Simulation summary

| crystal | case | theory | remark | no. of unpaired e⁻ (charge +1) | no. of unpaired e⁻ (charge 0) |
|---|---|---|---|---|---|
| monoclinic GaAlO3 | F_{O} center, 4i position, fractional coordinates 0.17, 0, 0.62 | r2SCAN with HSE06 band edges | further charges may be stable | 0.00 | 1 |